r2SCAN+rVV10 shifted to the HSE06 gap predicts that Cd$_{2}$SnCl$_{8}$ (space group I$\bar{4}$2m) has an energy at which direct absorption first reaches 1 per micrometre of 4.45 eV, a calculated energy difference ΔE (absorption onset minus band gap) of 0.02 eV, an energy at which direct absorption first reaches 10 per micrometre of 5.06 eV, a direct contribution to the absorption coefficient at 589 nm of 0.00 per μm and a η$_{max}$ of an ideal 0.5 μm thick solar cell (direct transitions only) of 0.0 %.

r2SCAN shifted to the HSE06 gap predicts that RbCu$_{2}$H$_{3}$ (space group Cmcm) has an energy at which direct absorption first reaches 1 per micrometre of 2.85 eV, a calculated energy difference ΔE (absorption onset minus band gap) of 0.12 eV, an energy at which direct absorption first reaches 10 per micrometre of 3.13 eV, a direct contribution to the absorption coefficient at 589 nm of 0.00 per μm and a η$_{max}$ of an ideal 0.5 μm thick solar cell (direct transitions only) of 6.0 %.

r2SCAN shifted to the HSE06 gap predicts that monoclinic KClO3 (space group P21/m) has an energy at which direct absorption first reaches 1 per micrometre of 7.19 eV, a calculated energy difference ΔE (absorption onset minus band gap) of 0.01 eV, an energy at which direct absorption first reaches 10 per micrometre of 7.38 eV, a direct contribution to the absorption coefficient at 589 nm of 0.00 per μm and a η$_{max}$ of an ideal 0.5 μm thick solar cell (direct transitions only) of 0.0 %.

r2SCAN+rVV10 shifted to the HSE06 gap predicts that RbSbCl$_{2}$F$_{2}$ (space group P2/c) has an energy at which direct absorption first reaches 1 per micrometre of 4.84 eV, a calculated energy difference ΔE (absorption onset minus band gap) of 0.28 eV, an energy at which direct absorption first reaches 10 per micrometre of 5.07 eV, a direct contribution to the absorption coefficient at 589 nm of 0.00 per μm and a η$_{max}$ of an ideal 0.5 μm thick solar cell (direct transitions only) of 0.0 %.